Calculations on an oxygen vacancy in La$_{3}$InO$_{6}$ [Cmc2$_{1}$] (site 8b at 0.16 0.01 0.27) with HSE06 (remark: further charges may be stable) yield a (2+/+) CTL above the VBM of 3.54 eV, a (2+/+) CTL below the CBM of 0.74 eV, a (+/0) CTL above the VBM of 3.63 eV and a (+/0) CTL below the CBM of 0.65 eV.
With r2SCAN, we obtain for a weberite-type La$_{3}$TaO$_{7}$(101) slab a surface energy σ of 0.9 J/m².
Calculations on P substituting for O (site 4 of 4) in Zn3Ta2O8 [C2/c] (1 in 16) with r2SCAN yield a net spin magnetisation per cell of 1 Bohr magnetons and a highest spin moment of any atom of 0.434 Bohr magnetons.
Calculations on I$_{4}$BrF$_{3}$ [Imm2] with HSE06+D3(BJ) yield an effective mass of electrons of 0.63 m_0.
Calculations on β-chromium arsenate with r2SCAN+U and HSE06 yield a high-frequency dielectric constant of 3.85, an ionic contribution to the dielectric constant of 4.94, an index of refraction (n) of 1.96, a birefringence magnitude of 0.020, a sub-gap reflectivity R of 0.106 and an electronic polarizability volume of 7.85 Å³ per formula unit.
With r2SCAN+rVV10, we obtain for a WS$_{2}$(0001) (P6$_{3}$/mmc)/V$_{2}$MoO$_{8}$(010) (Cmm2) stack a separation work of 0.32 J/m² and a shortest nearest-neighbor distance across the interface of 2.86 Å.
With r2SCAN, we obtain for ScRhIn$_{2}$ [Cmcm] a mean atoms-in-molecules (AIM) basin volume for Sc of 12.4 Å3, a mean atoms-in-molecules (AIM) basin volume for Rh of 23.0 Å3 and a mean atoms-in-molecules (AIM) basin volume for In of 22.7 Å3.
Calculations on Zr$_{7}$Pb$_{3}$C$_{4}$H$_{4}$ [P$\bar{3}$m1] with PBEsol yield a volume of 15 Å³/atom.